First-principles data

We ran r2SCAN meta-GGA on LiTiTe2 (P-3m1) and found that its main component Vzz of the EFG tensor at Li is -0.03 ×10²¹ V/m², its main component Vzz of the EFG tensor at Ti is -1.49 ×10²¹ V/m², its EFG asymmetry parameter η at the Ti site is 0.00, its Ti NQCC (absolute value) is 8.88 MHz, its highest pure quadrupole resonance frequency of titanium is 1.90 MHz and its main component Vzz of the EFG tensor at Te is -4.00 ×10²¹ V/m².